Simulation summary

CaCd2 in Imma | DFT (r2SCAN) | 50 K vibrational entropy 24.3 J/(mol K) | 100 K vibrational entropy 60.0 J/(mol K) | 200 K vibrational entropy 106.8 J/(mol K) | 298 K vibrational entropy 135.6 J/(mol K) | 600 K vibrational entropy 187.2 J/(mol K) | 1000 K vibrational entropy 225.3 J/(mol K)
LaNiB3O7 in No. 67 | r2SCAN+U | 50 K vibrational entropy 6 J/(mol K) | 100 K vibrational entropy 28 J/(mol K) | 200 K vibrational entropy 85 J/(mol K) | 298 K vibrational entropy 143 J/(mol K) | 600 K vibrational entropy 293 J/(mol K) | 1000 K vibrational entropy 430 J/(mol K)